Computed values

GeP$_3$Zr$_2$ [P$\bar{4}$m2, tetragonal] by r2SCAN meta-GGA -> energy of formation -0.98 eV per atom
α-quartz silica [P3$_2$21, trigonal] by r2SCAN meta-GGA -> bulk modulus 39 GPa [expt.: bulk modulus 36 GPa (quartz, 298 K)]